Simulation summary

compound & symmetry & theory & remark & result \\
\hline
tetragonal EuPd$_{2}$AuSb & P4/nmm, tetragonal & r²SCAN & - & unit cell volume (Z = 2) 217.4 Å³ \\
tetragonal VMoNi$_{8}$ & P4/m, tetragonal & HSE & - & unit cell volume 109.9 Å³; number of formula units Z 1; volume per atom 10.99 Å³ \\
monoclinic TaNb$_{2}$N$_{3}$ & Cm, monoclinic & PET-OMAD-S (machine-learned potential) & - & unit cell volume (12 atoms) 127.9 Å³ \\
hexagonal V$_{4}$GaC$_{2}$As & P$\bar{6}$m2, hexagonal & r²SCAN & - & unit cell volume 94.39 Å³; number of atoms in the cell 8; volume per atom 11.80 Å³ \\
trigonal CdGe$_{2}$HfO$_{5}$ & P3m1, trigonal & rVV10 & - & unit cell volume 135.9 Å³; number of formula units Z 1 \\
AlB2-type scandium diboride & - & GGA-PBEsol & - & unit cell volume 29.48 Å³; number of formula units Z 1 \\
hexagonal AlBN$_{2}$ & P$\bar{6}$m2, hexagonal & LDA & doubtful: it relaxed to a cell whose proportions differ from the given one's by over 8% & unit cell volume (Z = 1) 41.52 Å³ \\
monoclinic K$_{2}$TaSbO$_{6}$ & C2/m, monoclinic & r²SCAN & - & unit cell volume 630.0 Å³; number of atoms in the cell 40 \\
zinc-blende magnesium monoxide & - & r²SCAN & - & unit cell volume (8 atoms) 95.48 Å³ \\
tetragonal Sc$_{2}$HfAlC & P4/mmm, tetragonal & LDA & - & unit cell volume (Z = 1) 85.20 Å³ \\
Li2AgAsSeS3 & Cm & GGA-PBEsol & - & unit cell volume (16 atoms) 339.6 Å³ \\
monoclinic CdFe$_{16}$Ge$_{7}$O$_{32}$ & Cm, monoclinic & r2SCAN+U & - & unit cell volume (Z = 2) 1219 Å³; volume per atom 10.88 Å³ \\
rhombohedral PtNi$_{5}$Al$_{2}$ & R$\bar{3}$m, rhombohedral & GGA-PBE & - & unit cell volume (hexagonal axes, Z = 3) 291.0 Å³; volume per atom 12.12 Å³ \\
monoclinic TiZrS$_{3}$Se & Pm, monoclinic & r2SCAN+D3(BJ) & - & unit cell volume 130.2 Å³; number of formula units Z 1; volume per atom 21.70 Å³ \\
purple gold (AuAl$_{2}$) & - & r2SCAN+D4 & - & unit cell volume 214.5 Å³; number of atoms in the cell 12 \\
InAl2PAs2 & P3m1 & GGA-PBEsol & - & unit cell volume 142.2 Å³; number of atoms in the cell 6 \\
tetragonal Ag$_{4}$TiTe$_{4}$ & I$\bar{4}$2m, tetragonal & BLYP & - & unit cell volume 596.2 Å³; number of formula units Z 2; volume per atom 33.12 Å³ \\
hexagonal ZrNi$_{3}$Ga$_{2}$ & P6/mmm, hexagonal & r²SCAN & - & unit cell volume (18 atoms) 249.3 Å³ \\
monoclinic Ti$_{2}$Si$_{2}$O$_{7}$ & C2/m, monoclinic & GGA-PBEsol & - & unit cell volume (Z = 2) 238.9 Å³; volume per atom 10.86 Å³ \\
tetragonal NdZnAsO & P4/nmm, tetragonal & PET-OMat-S (machine-learned potential) & - & unit cell volume 150.0 Å³; number of atoms in the cell 8 \\
Au2HfAl & Fm-3m & MS2 & - & unit cell volume 278.1 Å³; number of formula units Z 4 \\
orthorhombic Na$_{3}$ScV$_{2}$O$_{8}$ & Pnnm, orthorhombic & r²SCAN & - & unit cell volume (Z = 2) 359.8 Å³; volume per atom 12.85 Å³ \\
monoclinic Au$_{2}$(O$_{2}$)F$_{6}$ & C2, monoclinic & r2SCAN+rVV10 & - & unit cell volume (Z = 12) 1834 Å³ \\
cubic double perovskite strontium zinc tungstate & - & PET-OMat-S+D3(BJ) (machine-learned potential) & - & unit cell volume (40 atoms) 514.2 Å³ \\
tetragonal LaNi$_{2}$Sb$_{2}$ & I4/mmm, tetragonal & GGA-PBEsol & - & unit cell volume 200.3 Å³; number of formula units Z 2 \\
monoclinic Cu$_{2}$SiSe$_{3}$ & Cc, monoclinic & GGA-PBEsol & doubtful: it relaxed to a cell whose proportions differ from the given one's by over 8% & unit cell volume 490.0 Å³; number of formula units Z 4 \\
rhombohedral TlRh(CO$_{3}$)$_{2}$ & R$\bar{3}$, rhombohedral & r²SCAN & - & unit cell volume (hexagonal axes) 386.4 Å³; number of atoms in the cell 30 \\
Ba2H3Br & P-3m1 & r²SCAN & - & unit cell volume (Z = 1) 131.1 Å³; volume per atom 21.86 Å³ \\
tetragonal IrCoGe$_{4}$ & P4/mmm, tetragonal & r²SCAN & - & unit cell volume 95.60 Å³; number of atoms in the cell 6 \\
orthorhombic Nb$_{6}$CuAg$_{3}$ & Amm2, orthorhombic & r2SCAN+D3(BJ)-ATM & - & unit cell volume 340.4 Å³; number of formula units Z 2 \\
orthorhombic ErTl & Cmcm, orthorhombic & r²SCAN & - & unit cell volume 219.0 Å³; number of formula units Z 4 \\
WC-type hafnium(III) nitride & - & GGA-PBEsol & - & unit cell volume (2 atoms) 23.38 Å³; volume per atom 11.69 Å³ \\